monoclinic Sr$_7$Mn$_7$O$_{20}$ (P2/m) | HSE06 | sizes of the largest moments within atomic spheres (Mn): 3.12 μB